Cu<sub>7</sub>Ni (Fm-3m, No. 225) by r²SCAN → centroid of the Ni-projected phonon DOS 191 cm^-1, centroid of the Cu-projected phonon DOS 178 cm^-1
In<sub>3</sub>N<sub>2</sub>P (P3m1, No. 156), under uniaxial strain of +1% in the [11-20] direction by r²SCAN → lowest zone-centre optic mode frequency (negative when imaginary) 36.53 cm^-1
xenon (P6<sub>3</sub>/mmc, No. 194), at 4 GPa by SG4 → calculated band gap 6.34 eV; vs lab value: Xe (solid) at ambient pressure: band gap 9.28 eV (ionization to conduction band bottom)
cubic TiRu (110)/hexagonal AlN (11-20) stack by r²SCAN+rVV10 → minimum distance across the interface d<sub>min</sub> 1.98 Å, interface dipole 0.788 eV
CrHfB<sub>2</sub> (Amm2, No. 38) by r²SCAN → elastic constant C<sub>11</sub> 556 GPa, elastic constant C<sub>12</sub> 101 GPa, elastic constant C<sub>13</sub> 113 GPa, elastic constant C<sub>22</sub> 440 GPa, elastic constant C<sub>23</sub> 163 GPa, elastic constant C<sub>33</sub> 394 GPa
L21 AlHfCu<sub>2</sub> by r²SCAN → highest phonon energy ħω_max 36 meV
Hf2WNi (P4/mmm) by HSEsol → lowest zone-centre optic mode frequency (negative when imaginary) 84.87 cm^-1
isokite (CaMgPO<sub>4</sub>F) by r²SCAN → elastic constant C<sub>44</sub> 34.4 GPa, elastic constant C<sub>55</sub> 61.4 GPa, elastic constant C<sub>66</sub> 42.0 GPa, elastic constant C<sub>15</sub> 23.8 GPa, elastic constant C<sub>25</sub> -1.7 GPa, elastic constant C<sub>35</sub> -7.1 GPa